Computed values

According to PET-MAD, harmonic, at constant volume, on a structure that the potential relaxed and DFT didn't, Te7 Ti3 (space group C2/m) has a harmonic heat capacity at 298 K by a learned potential of 241 J/(mol K).
At the a learned potential, harmonic, at constant volume, without any electrons' part, on a structure that the potential relaxed and DFT didn't level, Cu1 O3 Ti1 (space group C2/m) shows a harmonic heat capacity at 298 K by a learned potential of 93.5 J/(mol K).